DFT results

Task: estimate the r2SCAN result for F1 N3 Y4 [Cmmm, orthorhombic].
Answer: cell volume V 234.9 Å³ and number of atoms in the cell 16

Task: estimate the PBE result for merenskyite (PdTe2).
Answer: volume of the unit cell 75.34 Å³, number of formula units Z 1 and volume per atom 25.11 Å³

Task: estimate the PET-OMat-S (machine-learned potential) result for Cr1 O6 Sn2 [P42/mnm, tetragonal].
Answer: unit cell volume 209.9 Å³, number of formula units Z 2 and volume per atom 11.66 Å³

Q: What does PBEsol give for AsAlNSb [P3m1]?
A: The unit-cell volume is 81.45 Å³ and the number of atoms in the cell is 4.

Q: What does r2SCAN+U give for Cs2 Fe1 Ni1 O4 [P-1, triclinic]?
A: The cell volume is 283.5 Å³ and the number of formula units Z is 2.

Task: estimate the PBE+D3(BJ) result for NbSeS [P-6m2].
Answer: unit-cell volume 239.1 Å³ and number of atoms in the cell 12

Q: What does r2SCAN+rVV10 give for (H3O)Br·H2O [P21/c, monoclinic]?
A: The volume of the unit cell is 339.2 Å³, the number of formula units Z is 4 and the volume per atom is 10.60 Å³.

Q: What does PBEsol give for O8 Sn3 Ti1 [Cmmm, orthorhombic]?
A: The unit cell volume (24 atoms) is 282.1 Å³ and the volume per atom is 11.76 Å³.

Q: What does PET-OMat-S (machine-learned potential) give for scheelite-type LuVO4 [I41/a, tetragonal]?
A: The unit cell volume is 277.6 Å³ and the number of formula units Z is 4.

Task: estimate the r2SCAN+D3(BJ)-ATM result for Sc4CSn2 [I4/mmm].
Answer: cell volume V 292.6 Å³ and number of atoms in the cell 14

Task: estimate the r2SCAN+U+rVV10 result for rhombohedral CrCl3 [R-3].
Answer: unit cell volume (hexagonal axes) 533.0 Å³, number of formula units Z 6 and volume per atom 22.21 Å³

Task: estimate the PBEsol result for Ba3 Bi2 Fe1 O9 [P-3m1, trigonal].
Answer: volume of the unit cell 221.1 Å³ and number of formula units Z 1

Task: estimate the LDA result for Ge2 W1 [P6222, hexagonal].
Answer: conventional cell volume 131.7 Å³, number of formula units Z 3 and volume per atom 14.63 Å³

Task: estimate the HSE06 result for pyrochlore Gd2Zr2O7.
Answer: cell volume 1177 Å³ and number of atoms in the cell 88

Q: What does PBEsol give for In2Ga2AlN5 [R3m]?
A: The unit cell volume (hexagonal axes) is 383.5 Å³, the number of atoms in the cell is 30 and the volume per atom is 12.78 Å³.

Task: estimate the PBE result for Magnéli phase Ti4O7.
Answer: cell volume (Z = 2) 236.3 Å³

Q: What does r2SCAN+rVV10 give for Na3B3OBr [I4/mmm]?
A: The volume of the unit cell (32 atoms) is 481.3 Å³.

Task: estimate the r2SCAN+rVV10 result for ZnGaSnSb3 [I-4].
Answer: volume of the unit cell (Z = 8) 1448 Å³ and volume per atom 30.17 Å³

Q: What does PBEsol give for BaVNiP2 [I-4m2]?
A: The unit cell volume (Z = 2) is 186.6 Å³.

Task: estimate the rev-vdW-DF2 result for Se [Pm-3m, cubic].
Answer: conventional cell volume 22.45 Å³, number of atoms in the cell 1 and volume per atom 22.45 Å³

Q: What does r2SCAN+U give for orthorhombic Rb2MoO4 [Pnma, orthorhombic]?
A: The volume of the conventional unit cell (Z = 4) is 574.0 Å³ and the volume per atom is 20.50 Å³.

Task: estimate the GFN1-xTB (tight binding) result for S3 W1 [P6/mmm, hexagonal].
Answer: cell volume V (12 atoms) 331.6 Å³ and volume per atom 27.64 Å³

Q: What does HSE06 give for In1 N2 Sc1 [P3m1, trigonal]?
A: The unit-cell volume is 223.6 Å³ and the number of formula units Z is 4.

Q: What does r2SCAN+rVV10 give for In5 P3 S3 [Pmm2, orthorhombic]?
A: The conventional cell volume is 288.5 Å³ and the number of formula units Z is 1.